Computed values

Formula, Symmetry, Functional, Unit cell volume (8 atoms) [Å³], Volume per atom [Å³]
KF, "Cmcm, no. 63", DFT-r2SCAN, 139.4, 17.42